r2SCAN meta-GGA run on Li2ZnSe2 [P3m1] finished: Fröhlich phonon emission time of a hot electron = 12.3 fs, rate of energy dissipation of a hot electron by POP scattering = 2.232 eV/ps, effective mass m* of hot electrons = 0.190 m_0, hot-hole mean free time for polar phonon emission = 5.2 fs, hot-hole cooling rate due to polar phonons = 5.314 eV/ps, hot-carrier effective mass (holes) = 1.279 m_0